formula; space group; case; method; remark; result
RuPuF6; P-1, triclinic; -; HSE06; -; calculated VBM–CBM gap 2.32 eV
YbBr2; Pbcn; at 300 K; r²SCAN+rVV10; -; "phonon frequency below which 50% of the heat is carried for a grain size of 100 nm 27 1/cm; phonon frequency below which 90% of the heat is carried for a grain size of 100 nm 89 1/cm"
Zr2MgLa; P4mm, tetragonal; -; r2SCAN; -; "bare intraband plasma frequency ħω_p 3.21 eV; minimum unscreened ħω_p over polarizations 2.50 eV; lowest plasmon frequency 11.78 eV; LSPR quality factor −ε′/ε″ (λ = 633 nm) 0.42; solar-weighted absorptance of an optically thick sample 34 %; T_vis of a 10 nm film 21 %"
Zr5Ge3; P63/mcm; -; MACE-MPA-0 (a learned potential that was trained on PBE), at its own relaxed structure and not DFT's; -; E_f -0.80 eV atom⁻¹
(H3O)AsF6; P-1; -; r²SCAN+rVV10; -; E(VB) − E(VB−1) 0.01 eV
ZnBa2Sb2; Cmc21, orthorhombic; at T = 300 K; r²SCAN+rVV10; -; "intragranular κ_lat along the a axis (grain size 100 nm) 0.93 W/mK; b-axis lattice thermal conductivity of a single 100 nm grain 0.44 W/mK; phonon thermal conductivity in the c direction inside one 100 nm grain 0.65 W/mK"
amorphous Ge21As9Se70; -; -; r²SCAN+rVV10; "a learned potential made the glass; this method failed its lab check; its conductivities tend to be low"; "Allen–Feldman thermal conductivity κAF at T = 100 K 0.128 W/mK; Allen–Feldman thermal conductivity κAF at T = 150 K 0.137 W/mK; Allen–Feldman thermal conductivity κAF at T = 200 K 0.140 W/mK; Allen–Feldman thermal conductivity κAF at T = 250 K 0.143 W/mK; Allen–Feldman thermal conductivity κAF at T = 400 K 0.145 W/mK; Allen–Feldman thermal conductivity κAF at T = 500 K 0.146 W/mK"
Ga2Cu3Pt4; C2/m, monoclinic; -; r2SCAN; -; "gallium electric field gradient (Vzz) 3.94 ×10²¹ V/m²; quadrupole asymmetry parameter for gallium 0.15; size of the Ga NMR quadrupolar coupling CQ 16.3 MHz; max. NQR freq. (Ga) 8.18 MHz"
GaIn2F5; C2/c, monoclinic; Sn at the Ga position; r²SCAN+rVV10 with HSE06 band edges; -; "E_ZPL (electron capture, initial charge 0) 1.59 eV; dFC (electron capture, initial charge state 0) 1.05 eV; mean phonon energy ħω for electron capture at q = 0 34 meV; HR factor S, lower limit (e⁻ capture, charge state 0) 31.2; classical nonradiative multiphonon (NMP) barrier for electron capture in charge state 0 0.07 eV"
SnSc4SiC2; P-6m2, hexagonal; -; r2SCAN; -; "11 component of the elastic stiffness tensor in Voigt notation 208 GPa; 12 component of the elastic stiffness tensor in Voigt notation 63.9 GPa; 13 component of the elastic stiffness tensor in Voigt notation 43.5 GPa; 33 component of the elastic stiffness tensor in Voigt notation 230 GPa; 44 component of the elastic stiffness tensor in Voigt notation 68.5 GPa"
BaLaF5; P4/mmm; -; r²SCAN shifted to the HSE06 gap; -; "refractive index at 589 nm (E ⊥ c) 1.59; refractive index for 589 nm light polarised parallel to the c-axis 1.57"
Zn2La6N; P21/c, monoclinic; -; r2SCAN; -; "occupation n_2p per N atom 3.9; occupied N 2p band center relative to the Fermi level -3.40 eV"
SrY2ZrN4; Cmmm; -; r2SCAN; -; "theoretical density 5.86 g/cc; signed distance to the hull of all other phases (positive above) 17 meV per atom; cohesive energy Ec 6.10 eV atom⁻¹"
BeCl2·4H2O; P21/c, monoclinic; -; r²SCAN+rVV10; -; "E_hull 0.0 meV per atom; cohesive energy Ec 3.74 eV atom⁻¹; theoretical density 1.58 g/cc"
C9H10AsNO4; P-1, triclinic; -; r²SCAN+rVV10; -; "E_hull 225 meV per atom; cohesive energy Ec 4.82 eV atom⁻¹; theoretical density 1.87 g/cc"
GaRu5Zr2Si2; P4/mbm, tetragonal; ruthenium-99 Mössbauer spectra; r2SCAN; -; site-averaged isomer shift δIS (rel. to Ru metal) -0.37 mm/s
C13H15F5OZn; P-1, triclinic; -; r²SCAN+rVV10; -; electron effective mass m* 8.90 m₀
Ce3NS3; Pnma; -; r2SCAN; -; "nitrogen electric field gradient (Vzz) 0.66 ×10²¹ V/m²; quadrupole asymmetry parameter for nitrogen 0.68; size of the N NMR quadrupolar coupling CQ 0.326 MHz; max. NQR freq. (N) 0.300 MHz"
BaGa4; I4/mmm; -; r2SCAN; -; compression modulus 54 GPa
FeNi3 (110)/CaPtO3 (110) stack; -; -; r²SCAN+rVV10; this method failed a lab check: work of separation; W_sep 3.38 J/m^2
CuY3N; Pm-3m; -; HSE06; -; V/N 21.4 Å³/atom
TaAuTe5; Cmcm, orthorhombic; (0 2 1) surface plane, Te-terminated, with Te beneath; r²SCAN+rVV10; -; WF 4.59 eV
Ti5Ge3; P-31m, trigonal; Ga at the Ge position, 1 in every 18 substituted; vdW-DF3-opt1; doubtful: it includes the strain energy of another functional's geometry; energy of substitution 0.70 eV
Pm-3m CoGa(110) on Fm-3m NaCl(100); -; -; r²SCAN+rVV10 with HSE06 band edges; this method failed a lab check: a barrier's change between two metals on one substrate; "electron injection barrier 2.86 eV; hole injection barrier 3.83 eV"
Ga2CaBr6; R3, rhombohedral; -; r²SCAN+rVV10; -; "shortest Ga–Ga distance 2.36 Å; minimum gallium–bromine bond distance d_min 2.39 Å; minimum calcium–bromine bond distance d_min 2.95 Å"
TiMoCN; P63mc; -; HSE06; -; "electronic DOS in a window of about ±0.4 eV centered on the Fermi energy 0.235 states/eV per atom; degree of spin polarisation around EF -2.77 %; largest local spin magnetic moment μ_spin 0.540 μ_B"
Sn3Ir2Ca2; C2/m, monoclinic; -; r2SCAN; -; "interband part of Im ε(ω) at a photon energy of 0.5 eV 39; interband part of Im ε(ω) at a photon energy of 0.75 eV 23; interband part of Im ε(ω) at a photon energy of 1 eV 18; interband part of Im ε(ω) at a photon energy of 1.25 eV 17; interband part of Im ε(ω) at a photon energy of 1.5 eV 15; interband part of Im ε(ω) at a photon energy of 2 eV 15"
Sc5Pd2Al4; Pbam; -; r2SCAN; -; "spectral width of the hyperbolic regime 0.00 eV; average interband contribution to Im(ε) in the 800–2500 nm range 35"
InAu4Ca2Ge3; P-4m2, tetragonal; -; r2SCAN; -; E_f -0.49 eV atom⁻¹
Y2Au2Sn; Immm; on the lattice of Y2Pt2Sn; r2SCAN; -; "electronic DOS in a window of about ±0.2 eV centered on the Fermi energy 0.657 states/eV per atom; polarization-averaged intraband plasma energy 4.090 eV; ρ × λ (directional average) 15.81 10⁻¹⁶ Ω m²"
AlZnIr2Y2; Ibam, orthorhombic; -; r2SCAN; -; ρ × λ (worst axis) 28.2 ×10⁻¹⁶ Ω m²
IrNiTa2; P4/mmm, tetragonal; -; r2SCAN; -; "bare intraband plasma frequency ħω_p 6.35 eV; lowest plasmon frequency 15.27 eV; solar-weighted absorptance of an optically thick sample 36 %; T_vis of a 10 nm film 14 %; spectral width of the hyperbolic regime 0.00 eV; average interband contribution to Im(ε) in the 800–2500 nm range 34"